DFT results

r2SCAN meta-GGA gives LiCuAl2Se4 in I-4 a magnetic moment of 0.00 μB/formula unit.
r2SCAN meta-GGA predicts that MnInAl2 in P4/nmm has a magnetic moment of 0.26 μB/formula unit.